At the PET-OMat-S (machine-learned potential) level, tetragonal In3Co4Ru in #123 shows a cell volume V of 117.6 Å³ and a number of formula units Z of 1.
According to rVV10, orthorhombic ScB2N3 in #38 has a volume of the conventional unit cell of 248.9 Å³ and a number of atoms in the cell of 24.